First-principles data

When a vacancy on the Al sublattice in alumotantite (aluminum orthotantalate) is calculated with hybrid DFT (HSE06), the (3+/1+) transition level above the valence band is 0.84 eV, the (3+/1+) transition level below the conduction band is 4.12 eV, the (1+/0) donor level above the valence band is 0.89 eV and the (1+/0) donor level below the conduction band is 4.06 eV. We ran DFT (r2SCAN) on YPd5As (P4/mmm) and found that its energy of the highest-frequency phonon mode is 29 meV. We ran r²SCAN+rVV10 on CsTmS2 (R-3m, No. 166) and found that its energy separation between the two highest valence bands is 0.00 eV. We ran DFT (r2SCAN) on Pd4Cu5Ge (P-1, No. 2) and found that its electron occupation of the 4d subshell per palladium atom is 9.4, its centroid of the occupied Pd 4d PDOS (EF = 0) is -3.25 eV, its electron occupation of the 3d subshell per copper atom is 9.8, its centroid of the occupied Cu 3d PDOS (EF = 0) is -2.58 eV, its electron occupation of the 4s subshell per germanium atom is 1.5 and its centroid of the occupied Ge 4s PDOS (EF = 0) is -9.40 eV. When Pb2CrReO6 (Fm-3m, No. 225) is calculated with MACE-MPA-0 (machine-learned potential), the Hill-averaged Poisson ratio is 0.322, the polycrystalline P-wave velocity is 4.637 km/s, the isotropic aggregate VS is 2.378 km/s and the θD^el is 337.9 K. When Cu3Se2Cl (Cc) is calculated with DFT (r2SCAN), the ΔEf is -0.3 eV/atom. We ran hybrid DFT (HSE06) on TaMnNiRh (I-4m2, No. 119) ([001] axis strained uniaxially by -0.75%) (remark: doubtful: it relaxed to a cell whose proportions differ from the given one's by over 8%) and found that its theoretical bandgap energy is 0.0 eV. When CaMg6Ga6 (Immm, No. 71) is calculated with DFT (r2SCAN), the bulk elastic modulus is 52 GPa.